Computed values

Sb2Te3 (P-3m1), 2D slab, layer count 2; r2SCAN+D3(BJ); cleaving energy 0.31 J m⁻²